Calculated properties

La3Pt2Si4 in C2/m by r2SCAN → states at the Fermi level per eV per atom of its element (La 5d) 0.58, states at the Fermi level per eV per atom of its element (La 4f) 0.064, states at the Fermi level per eV per atom of its element (Pt 5d) 0.24, states at the Fermi level per eV per atom of its element (Si 3p) 0.31
TiNbIrPt in Pmmm by r2SCAN → states at the Fermi level per eV per atom of its element (Ti 3d) 1.38, states at the Fermi level per eV per atom of its element (Nb 4d) 1.16, states at the Fermi level per eV per atom of its element (Ir 5d) 0.41, states at the Fermi level per eV per atom of its element (Pt 5d) 0.25